La2Pd3 [Cmce] / r2SCAN meta-GGA / distance between nearest palladium atoms 2.76 Å / minimum La–Pd interatomic distance 2.98 Å
tetragonal NaMnAs [P4/nmm], 4.5 GPa / r2SCAN meta-GGA (remark: doubtful: it relaxed to a cell whose proportions differ from the given one's by over 8%) / net magnetization 1.4 μB per atom
orthorhombic Ba2Sn3Sb6 [Pnma] / r²SCAN+rVV10 / pressure coefficient of the band gap dE_g/dP -26.0 meV/GPa / calculated hydrostatic deformation potential of the gap (dE_g/dlnV) 0.84 eV / calculated dE_g^dir/d ln V -0.30 eV / bulk modulus 32.2 GPa
monoclinic Ca2La [Cm] / r2SCAN meta-GGA / formation energy 0.0 eV/atom
AgGaGeSe4 [I-4], electrons / HSE06 + SOC / thermoelectric power at 900 K and a carrier density of 1e+18 cm⁻³ -460 μV/K / thermoelectric power at 900 K and a carrier density of 1e+19 cm⁻³ -272 μV/K / thermoelectric power at 900 K and a carrier density of 1e+20 cm⁻³ -148 μV/K / thermoelectric power at 900 K and a carrier density of 1e+21 cm⁻³ -96 μV/K
wurtsalt ZnZrN2, niobium-on-zirconium substitution (Nb_Zr) / r²SCAN with HSE06 band edges (remark: further charges may be stable) / donor level (0/+1) above Ev 2.30 eV / acceptor level (−1/0) above Ev 2.62 eV
orthorhombic RhSi (rhodium monosilicide) [Pnma], (011)-oriented surface, Si termination above Rh / r2SCAN meta-GGA / work function 4.7 eV
hexagonal LuHAt2 [P63/mmc] / r²SCAN+D3(BJ)-ATM / V/N 28 Å3/atom
orthorhombic SrPd5As2 [Immm] / r2SCAN meta-GGA / shear modulus G 26.9 GPa / modulus of elasticity in tension 74.7 GPa / Poisson coefficient 0.39 / crystallographic density Dx 8.81 g/cm³ / bulk modulus 108 GPa / universal elastic anisotropy index 2.3
HgCdZn [C2/c] / G0W0@r²SCAN / G0W0 quasiparticle lifetime of electrons 2 eV above the Fermi level 12.1 fs / inelastic mean free path of electrons at 2 eV from one-shot GW 12.3 nm / inelastic mean free path of electrons at 5 eV from one-shot GW 3.0 nm / hot-hole lifetime at 2 eV (G0W0) 11.4 fs / inelastic mean free path (IMFP) of 2 eV holes from G₀W₀ 9.4 nm
BaYAgF6 [P-31c] / r²SCAN shifted to the HSE06 gap / refractive index n (λ → ∞) 1.47 / ion-clamped dielectric constant 2.16 / refractive index at 589 nm 1.48 / birefringence in the long-wavelength limit 0.011 / double refraction for 589 nm light 0.012 / Abbe value 78
non-crystalline SiLaOx (Si:La = 75:25) / r²SCAN+rVV10 (remark: a learned potential made the glass) / mass density ρm 3.47 g/cm³
cubic CoSbTe [P213] / r2SCAN meta-GGA / mean Bader atomic volume of cobalt 13.1 Å^3 / mean Bader atomic volume of antimony 22.7 Å^3 / mean Bader atomic volume of tellurium 25.2 Å^3
monoclinic Ga3SiCN3 [Pm] / r2SCAN meta-GGA / largest electro-optic tensor element rij 0.56 pm/V / (n³r)_max 7.36 pm/V / maximum electro-optic figure of merit n³r/ε (ε along the field) 0.75 pm/V
tetragonal Zr2Rh5ZnB2 [P4/mbm] / r2SCAN meta-GGA / DOS(EF) 0.28 per eV per atom
Sc4Pt5In [P4/mmm] / r2SCAN meta-GGA / V/N 18 Å3/atom